r2SCAN+U run on Ac3CeK4O8 (R-3m, #166) finished: actinium electric field gradient (Vzz) = 44.6 ×10²¹ V/m², Ac quadrupolar asymmetry parameter ηQ = 0.23
DFT (r2SCAN) run on Fe5Ge2 (C2/m, #12) finished: germanium electric field gradient (Vzz) = -4.33 ×10²¹ V/m², Ge quadrupolar asymmetry parameter ηQ = 0.01, unsigned quadrupole coupling constant (QCC) of Ge = 20.5 MHz, max. NQR freq. (Ge) = 3.42 MHz